Simulation summary

Within r2SCAN, Sr2Pd3AlSi4 (space group P-4m2, tetragonal) is found to have a number of 4d electrons per palladium atom in filled states of 9.3, a palladium 4d band centre (filled states only, Fermi level at zero) of -3.90 eV, a number of 3p electrons per aluminum atom in filled states of 2.2, an aluminum 3p band centre (filled states only, Fermi level at zero) of -4.08 eV, a number of 3p electrons per silicon atom in filled states of 3.1 and a silicon 3p band centre (filled states only, Fermi level at zero) of -3.08 eV.

Within r²SCAN+rVV10, Rb5AgAs2 (space group P63/mmc, hexagonal) is found to have a number of 4p electrons per arsenic atom in filled states of 4.6 and an occupied As 4p band center relative to the valence band maximum of -0.81 eV.

NbVP (space group Pnma) was studied in r2SCAN, where its number of 4d electrons per niobium atom in filled states equals 4.5, its niobium 4d band centre (filled states only, Fermi level at zero) equals -3.17 eV, its number of 3d electrons per vanadium atom in filled states equals 4.1, its vanadium 3d band centre (filled states only, Fermi level at zero) equals -2.32 eV, its number of 3p electrons per phosphorus atom in filled states equals 3.6 and its phosphorus 3p band centre (filled states only, Fermi level at zero) equals -5.35 eV.

Within r2SCAN, V2Se3 (space group P-1, triclinic) is found to have a number of 3d electrons per vanadium atom in filled states of 3.7, an occupied V 3d band center relative to the valence band maximum of -1.91 eV, a number of 4p electrons per selenium atom in filled states of 4.6 and an occupied Se 4p band center relative to the valence band maximum of -3.27 eV.

Pt15ZnSn4 (space group P4/mmm) was studied in r2SCAN, where its number of 5p electrons per tin atom in filled states equals 2.5 and its tin 5p band centre (filled states only, Fermi level at zero) equals -5.32 eV.

Dy4B4O11F2 (space group C2/c, monoclinic) was studied in r2SCAN, where its number of 5d electrons per dysprosium atom in filled states equals 1.1, its occupied Dy 5d band center relative to the valence band maximum equals -3.10 eV, its number of 2p electrons per boron atom in filled states equals 1.0, its occupied B 2p band center relative to the valence band maximum equals -4.88 eV, its number of 2p electrons per oxygen atom in filled states equals 4.9 and its occupied O 2p band center relative to the valence band maximum equals -2.66 eV.

Ti6C2O2N (space group C2/m, monoclinic) was studied in r2SCAN, where its number of 3d electrons per titanium atom in filled states equals 2.7, its titanium 3d band centre (filled states only, Fermi level at zero) equals -3.21 eV, its number of 2p electrons per carbon atom in filled states equals 3.4, its carbon 2p band centre (filled states only, Fermi level at zero) equals -4.15 eV, its number of 2p electrons per oxygen atom in filled states equals 5.0 and its oxygen 2p band centre (filled states only, Fermi level at zero) equals -7.35 eV.

Tm2MoO6 (space group C2/c, monoclinic) was studied in r2SCAN, where its number of 5d electrons per thulium atom in filled states equals 1.2, its occupied Tm 5d band center relative to the valence band maximum equals -3.11 eV, its number of 4d electrons per molybdenum atom in filled states equals 3.3, its occupied Mo 4d band center relative to the valence band maximum equals -5.18 eV, its number of 2p electrons per oxygen atom in filled states equals 4.8 and its occupied O 2p band center relative to the valence band maximum equals -2.84 eV.